First-principles data

crystal & space group & case & theory & result \\
\hline
NbFeB4 & Pbam, orthorhombic & - & DFT (r2SCAN) & plasma energy ħω_p 2.67 eV; rms Fermi velocity ⟨v_F²⟩^(1/2) 2.48 ×10⁵ m/s; bulk resistivity × electron mean free path 18.5 ×10⁻¹⁶ Ω m²; smallest principal plasma frequency 2.30 eV; ħω_p (max) 3.09 eV; ρλ along the most favorable axis 14.7 ×10⁻¹⁶ Ω m² \\
Hf2MnRh & P4/mmm, tetragonal & - & DFT (r2SCAN) & hafnium 5d density of states at the Fermi energy per eV per hafnium atom 0.20; manganese 3d density of states at the Fermi energy per eV per manganese atom 0.31; rhodium 4d density of states at the Fermi energy per eV per rhodium atom 0.24 \\
GdIr2Ga2 & I4/mmm, tetragonal & -2% uniaxial strain parallel to [001] & hybrid DFT (HSE06) & calculated electronic band gap 0.0 eV \\
TaIr7 & Fm-3m, cubic & T/K = 600 & DFT (r2SCAN) & cubic anharmonicity of the forces at classical thermal amplitudes as a percentage of the harmonic term 19; percentage contribution of four-phonon processes to the scattering of heat-carrying phonons 38 \\